Calculated properties

r2SCAN meta-GGA predicts that Cu2Ti2O5 (C2/m, no. 12) has a unit cell volume (18 atoms) of 199.1 Å³.
r2SCAN+rVV10 gives MgHfTe3 (Fddd, no. 70) a cell volume V of 2361 Å³ and a number of formula units Z of 16.
r2SCAN meta-GGA predicts that ReAlGe (P4/nmm, no. 129) has a volume of the unit cell (6 atoms) of 85.92 Å³.
r2SCAN meta-GGA gives Ba2Nb3O9 (Cmmm, no. 65) a unit cell volume (Z = 2) of 394.0 Å³.
r2SCAN+rVV10 gives CsPr(CO3)2 (P-1, no. 2) a unit cell volume (Z = 4) of 588.4 Å³.
r2SCAN meta-GGA gives CrN (R-3m, no. 166) a unit cell volume (hexagonal axes) of 321.1 Å³, a number of formula units Z of 18 and a volume per atom of 8.920 Å³.
PET-OMat-S (machine-learned potential) gives Sc4BiSe3 (Pmmm, no. 47) a unit cell volume of 178.9 Å³ and a number of atoms in the cell of 8.
HSE06 hybrid DFT gives Pb4SSe2Te (R3m) a volume of the conventional unit cell (hexagonal axes, 24 atoms) of 716.4 Å³ and a volume per atom of 29.85 Å³.
PET-OMat-S (machine-learned potential) predicts that Al3Sb2P (I-4m2, no. 119) has a unit cell volume of 321.4 Å³, a number of atoms in the cell of 12 and a volume per atom of 26.78 Å³.
HSEsol predicts that ScSi2 (Cmcm) has a volume of the conventional unit cell of 194.6 Å³ and a number of formula units Z of 4.
PET-OMAD-S (machine-learned potential) gives Cu3Au-type Au3Li a unit-cell volume (4 atoms) of 63.10 Å³.
r2SCAN+rVV10 gives AlV2O6F·2H2O (C2/m, no. 12) a cell volume V of 312.0 Å³, a number of atoms in the cell of 32 and a volume per atom of 9.750 Å³.